ZrAu2 [I4/mmm] by optB88-vdW => magnetic moment per formula unit 0.00 μB
SrFeO6I [P312] by DFT-r2SCAN (remark: not the ground state; doubtful: two programs disagree under PBEsol) => magnetic moment per formula unit 5.00 μB
O1 Ti3 Zn1 [Pm-3m, #221] by DFT-r2SCAN => magnetic moment per formula unit 0.00 μB
Fe3 Ge1 [Pm-3m, #221] by DFT-PBE => magnetic moment per formula unit 6.4 μB
Hf2 O6 Th1 [P2_1/c, #14] by DFT-r2SCAN => magnetic moment per formula unit 0.00 μB
β-beryllium dihydroxide by DFT-r2SCAN => magnetic moment per formula unit 0.00 μB
Co1 Gd1 Ge3 [I4mm, #107] by DFT-r2SCAN => magnetic moment per formula unit 0.00 μB
Tl2BaNp3O12 [R-3m] by DFT-r2SCAN => magnetic moment per formula unit 1.00 μB
Ba3Sc10Ru8 [P4/mmm] by DFT-r2SCAN (remark: the magnetic order is undecided) => magnetic moment per formula unit 0.36 μB
B1 C1 Na1 [P6_3/mmc, #194] by DFT-r2SCAN => magnetic moment per formula unit 0.00 μB
roquesite (copper indium disulfide) by DFT-r2SCAN => magnetic moment per formula unit 0.00 μB
Co1 In1 Ni2 [I-4m2, #119] by DFT-r2SCAN (remark: another spin order may be lower) => magnetic moment per formula unit 2.49 μB
Ir2CoPtSi2 [P3m1] by DFT-HSE06 (remark: another spin order may be lower) => magnetic moment per formula unit 1.99 μB
Cu1 I3 Mg1 [P-3m1, #164] by r²SCAN+rVV10 => magnetic moment per formula unit 0.00 μB
Be1 Ca1 Si1 [P4/nmm, #129] by DFT-r2SCAN => magnetic moment per formula unit 0.00 μB
Al1 Mn6 Pt1 [Pm-3, #200] by BLYP (remark: another spin order may be lower) => magnetic moment per formula unit 18.24 μB